DFT results

compound; space group; system; method; remark; result
tetragonal EuAu2Ge2; I4/mmm; -; DFT (r2SCAN); -; "n(Eu 5d) per atom summed over filled states 1.7; Eu 5d-band center vs. E_F (occupied states) -3.50 eV; n(Eu 4f) per atom summed over filled states 6.8; Eu 4f-band center vs. E_F (occupied states) -0.36 eV; n(Au 5d) per atom summed over filled states 9.6; Au 5d-band center vs. E_F (occupied states) -5.09 eV"
triclinic La2SiO4(CN2); P-1; -; DFT (r2SCAN); -; bulk modulus K 93 GPa
CaGeO3 wollastonite; P-1; self-trapped hole; DFT (r2SCAN); -; "trapping energy 0.74 eV; height of the level above the top of the valence band 2.05 eV; strain energy of the distorted lattice 1.31 eV"
cubic Mn2RhZn; F-43m; -; DFT (r2SCAN); -; "interband part of Im ε(ω) at a photon energy of 3 eV 19; interband part of Im ε(ω) at a photon energy of 5 eV 6.0"
orthorhombic CuInHfSe2S; Cmcm; -; DFT (r2SCAN); -; "electron–LO-phonon coupling constant α_e 1.27; E_b (electron polaron) 24 meV; electron polaron mass 0.57 m_e; Fröhlich electron-phonon coupling parameter for holes 1.05; hole polaron binding energy 20 meV; m_pol (holes) 0.38 m_e"
tetragonal AlGaSe5; I-4; -; DFT (r2SCAN); -; "lowest q = 0 optical phonon frequency ν_opt (minus sign if imaginary) 90.80 cm-1; mean clamped-ion dielectric constant 8.649; long-wavelength index of refraction (isotropic average) 2.941; birefringence n_∥ − n_⊥ relative to the optic axis -0.647"
tetragonal AgIn4GaSe8; P-42m; -; r2SCAN and r2SCAN+rVV10; signs depend on the cell's orientation; "Pockels coefficient r41 5.08 pm/V; Pockels coefficient r63 4.23 pm/V"
MgAl2O4(100) on top of rhombohedral CuAlO2(01-12); -; -; r2SCAN+rVV10; -; shortest film–substrate distance 1.86 Å
rhombohedral LaFeF6; R-3; -; r2SCAN+U; -; lowest zone-centre optical mode frequency 97 cm-1
orthorhombic MgIrSn2; Cmcm; -; DFT (PBEsol); -; "reflectance at 589 nm 54.61 %; n at 589 nm 3.603; extinction coefficient k at 589 nm 3.251; n at 193 nm 1.125; extinction coefficient k at 193 nm 2.472"
MnTiVO4; Cm; -; hybrid DFT (HSE06); -; maximum spin magnetic moment on a single atom 4.491 μ_B
L12 TiPt3; Pm-3m; holes; r2SCAN with spin–orbit coupling; The undoped crystal's own electrons and holes change the coefficient by 10 μV/K or more up to 10²¹ per cm³ at 300 K, up to 10²¹ at 600 K and up to 10²¹ at 900 K, and the second set's often at heavier doping and lower temperature too. Those values, of which some even have their sign reversed, hang on the overlap, and on giving electrons and holes the same relaxation time. HSE06 gives these bands no gap; maximum PF/τ at 900 K 0.0028 ×10¹⁰ W/(m K² s)
rhombohedral ordered Cd0.25Mg0.75O; R-3m; -; PET-OMat-S (machine-learned potential); -; atomic volume 11 Å3/atom
tetragonal Sr3Bi2Br2; P4/nmm; -; r2SCAN+rVV10; -; atomic volume 35 Å3/atom
orthorhombic NaCeP2O7; Pnma; -; r2SCAN+U; -; local magnetic moment on Ce 0.95 μ_B
R-3 CaMgC2O6(10-11) on R-3c Cr2O3(01-12); -; -; r2SCAN+rVV10 with HSE06 band edges; -; "barrier height for holes going from CaMgC2O6 to Cr2O3 -1.60 eV; barrier height for electrons going from Cr2O3 to CaMgC2O6 1.05 eV"
AcV3(BO3)4; R3; -; r2SCAN+U; -; "n(B 2p) per atom summed over filled states 1.0; VBM-referenced center of mass of the occupied B 2p partial DOS -6.15 eV; n(O 2p) per atom summed over filled states 4.9; VBM-referenced center of mass of the occupied O 2p partial DOS -4.51 eV"
monoclinic BaAs2P; C2/m; electrons; r2SCAN with spin–orbit coupling; The undoped crystal's own electrons and holes change the coefficient by 10 μV/K or more up to 10¹⁸ per cm³ at 600 K and up to 10¹⁹ at 900 K, and the second set's often at heavier doping and lower temperature too. Those values hang on the gap, and on giving electrons and holes the same relaxation time. r2SCAN usually makes a gap too narrow. HSE06 gives these bands a gap of 0.91 eV; "Seebeck coefficient (1e+18 cm⁻³ doping, 300 K) -443 μV K⁻¹; Seebeck coefficient (1e+19 cm⁻³ doping, 300 K) -248 μV K⁻¹; Seebeck coefficient (1e+20 cm⁻³ doping, 300 K) -80 μV K⁻¹; Seebeck coefficient (1e+21 cm⁻³ doping, 300 K) -37 μV K⁻¹"
monoclinic ordered ZnSnAs1.5P0.5; C2; -; r2SCAN+rVV10; -; "dE_g/dP 73.1 meV/GPa; calculated V(dE_g/dV) -4.95 eV; calculated dE_g^dir/d ln V -4.95 eV; K 67.6 GPa"
Zr3Ge(100) on top of PtAl(100); -; -; r2SCAN+rVV10; -; "work per unit area to separate the interface into two free surfaces 3.10 J/m2; shortest film–substrate distance 2.50 Å; CPD -0.96 eV"
K2Pd3US6; Fmmm; -; hybrid DFT (HSE06); -; calculated band gap 1.6 eV
monoclinic KNa3MoO5; C2/m; -; DFT (r2SCAN); -; "avg. Bader vol. (K) 19.0 Å3; avg. Bader vol. (Na) 8.6 Å3; avg. Bader vol. (Mo) 10.0 Å3; avg. Bader vol. (O) 18.0 Å3"
cubic Li3NpN3; Pm-3m; -; DFT (r2SCAN); -; E_f -1.1 eV/atom
C4H14CuK2N6O8; P21/c; -; r2SCAN+rVV10; -; "V_zz at the K nucleus -2.39 ×10²¹ V/m²; asymmetry parameter of the electric field gradient at K 0.41; K quadrupolar coupling constant C_Q (absolute value) 3.48 MHz; highest zero-field quadrupole resonance frequency of the K nuclei 1.79 MHz; V_zz at the Cu nucleus -3.80 ×10²¹ V/m²; asymmetry parameter of the electric field gradient at Cu 0.61"